{"compound": "Zr5Ti7O24", "space_group": "Pc, No. 7", "method": "r2SCAN", "upper limit of the energy barrier to polarisation reversal [meV per atom]": 122, "upper bound on the polar well depth [meV per atom]": 122, "upper bound on the ideal switching field [MV/cm]": 63.5, "nonpolar reference energy per atom above the polar state [meV per atom]": 122}